Simulation summary

1. trigonal CdSnTeO₆ (#149): HSEsol, of the electrons alone, at long wavelengths birefringence 0.138, n 1.904
2. Gd2AlSbO7 (Imma): HSE06, on the structure from r2SCAN, of the electrons alone, at long wavelengths birefringence 0.038, n 1.963